Calculated properties

r²SCAN+rVV10 run on K3NdTb2S6 [C2/m] finished: average Bader volume of K = 20.8 Å³, average Bader volume of Nd = 19.0 Å³, average Bader volume of Tb = 16.3 Å³, average Bader volume of S = 33.5 Å³
r²SCAN+rVV10 run on AgCoTe4 [C2/m] finished: average Bader volume of Ag = 20.6 Å³, average Bader volume of Co = 12.4 Å³, average Bader volume of Te = 29.1 Å³
r²SCAN run on LuFe4Ge2 [P4_2/mnm] finished: average Bader volume of Lu = 14.8 Å³, average Bader volume of Fe = 12.9 Å³, average Bader volume of Ge = 18.5 Å³
r²SCAN run on RbY(NH2)4 [C2/c] finished: average Bader volume of Rb = 28.1 Å³, average Bader volume of Y = 13.5 Å³, average Bader volume of N = 19.5 Å³, average Bader volume of H = 5.4 Å³
r²SCAN run on LaYInGa [P4mm] finished: average Bader volume of La = 25.5 Å³, average Bader volume of Y = 17.9 Å³, average Bader volume of In = 33.7 Å³, average Bader volume of Ga = 29.6 Å³
r²SCAN run on Ir2Zn5 [C2/c] finished: average Bader volume of Ir = 19.5 Å³, average Bader volume of Zn = 11.8 Å³
r²SCAN run on MgTi5Pd6 [Immm] finished: average Bader volume of Mg = 5.3 Å³, average Bader volume of Ti = 10.8 Å³, average Bader volume of Pd = 21.1 Å³
r²SCAN+rVV10 run on C13H14N2O3 [P2_1] finished: average Bader volume of C = 9.5 Å³, average Bader volume of H = 6.7 Å³, average Bader volume of O = 16.9 Å³, average Bader volume of N = 13.6 Å³
r²SCAN run on CaSc2Pd3 [P4/mmm] finished: average Bader volume of Ca = 14.1 Å³, average Bader volume of Sc = 10.8 Å³, average Bader volume of Pd = 26.4 Å³
r²SCAN run on SrIr2InSn [P4/nmm] finished: average Bader volume of Sr = 18.5 Å³, average Bader volume of Ir = 26.6 Å³, average Bader volume of In = 19.5 Å³, average Bader volume of Sn = 19.7 Å³
r²SCAN run on Y3BiS2 [P-3m1] finished: average Bader volume of Y = 16.2 Å³, average Bader volume of Bi = 40.2 Å³, average Bader volume of S = 28.4 Å³
r²SCAN+rVV10 run on C16H9NO6 [Pc] finished: average Bader volume of C = 9.7 Å³, average Bader volume of H = 5.6 Å³, average Bader volume of O = 16.1 Å³, average Bader volume of N = 6.8 Å³
r²SCAN run on Mg3IrBi [Pmma] finished: average Bader volume of Mg = 7.4 Å³, average Bader volume of Ir = 42.2 Å³, average Bader volume of Bi = 44.1 Å³
r²SCAN+rVV10 run on MgBi2 [C2/m] finished: average Bader volume of Mg = 8.2 Å³, average Bader volume of Bi = 39.4 Å³
r²SCAN run on Rh2FeGa [Fm-3m] finished: average Bader volume of Rh = 16.3 Å³, average Bader volume of Fe = 10.0 Å³, average Bader volume of Ga = 11.1 Å³
r²SCAN+rVV10 run on ordered CsBr0.25Cl0.75 [Cmmm] finished: average Bader volume of Cs = 40.2 Å³, average Bader volume of Br = 46.9 Å³, average Bader volume of Cl = 40.2 Å³